First-principles data

Sc6GaAs2S3 in C2/m | r2SCAN meta-GGA | As 4s electron count per atom (filled states) 1.6 | barycentre of the filled part of the As 4s band referenced to the Fermi energy -11.48 eV | As 4p electron count per atom (filled states) 4.0 | barycentre of the filled part of the As 4p band referenced to the Fermi energy -3.30 eV | S 3p electron count per atom (filled states) 4.8 | barycentre of the filled part of the S 3p band referenced to the Fermi energy -5.16 eV
YbThGe2O7 in C2 | r2SCAN meta-GGA | Yb 5d electron count per atom (filled states) 0.8 | barycentre of the filled part of the Yb 5d band referenced to the Fermi energy -6.82 eV | Yb 4f electron count per atom (filled states) 13.8 | Th 6d electron count per atom (filled states) 1.3 | barycentre of the filled part of the Th 6d band referenced to the Fermi energy -7.34 eV